Calculated properties

rVV10+SOC gives UO2F2 [R-3m] a unit cell volume (hexagonal axes, 15 atoms) of 233.3 Å³.

r2SCAN+rVV10 predicts that InRhSb [Aem2] has a cell volume V (24 atoms) of 487.2 Å³.